Calculated properties

1. Sr2RhFeGe2 in P-4m2, on the lattice of Sr2RhFeSi2: GAM calculated band gap Eg 0.00 eV
2. Ba2Ru7O18 in P-1: DFT-r2SCAN magnetic moment 0.00 μ_B/atom
3. HfSc3Zn2Al6 in R3m: DFT-PBEsol atomic volume 17.1 Å³/atom
4. Ba2GeSb4S10 in P42/mbc, vacancy on the Sb sublattice, site 8h at 0.13 0.41 0: r²SCAN+rVV10 with HSE06 band edges (remark: further charges may be stable) ZPL energy for electron capture by the 0 charge state 1.36 eV, relaxation energy for electron capture in charge state 0 0.68 eV, average vibrational quantum for electron capture by a centre of charge 0 22 meV, Huang–Rhys factor (lower bound) for electron capture in the 0 charge state 31.6, classical nonradiative multiphonon (NMP) barrier for electron capture in charge state 0 0.17 eV, PL band maximum ħω_max for radiative capture of a CBM electron in charge state 0 0.67 eV